ZrSnF$_6$ (space group P2/c), conduction electrons by r2SCAN + SOC → Seebeck coefficient at 900 K (doping 1e+18 per cm³) -735 μV/K, Seebeck coefficient at 900 K (doping 1e+19 per cm³) -536 μV/K, Seebeck coefficient at 900 K (doping 1e+20 per cm³) -339 μV/K, Seebeck coefficient at 900 K (doping 1e+21 per cm³) -150 μV/K
PbZrO$_3$ (lead(II) zirconate) (space group Pba2), positive charge carriers (holes) by HSE06 + SOC → Seebeck coefficient at 900 K (doping 1e+18 per cm³) 707 μV/K, Seebeck coefficient at 900 K (doping 1e+19 per cm³) 509 μV/K, Seebeck coefficient at 900 K (doping 1e+20 per cm³) 313 μV/K, Seebeck coefficient at 900 K (doping 1e+21 per cm³) 131 μV/K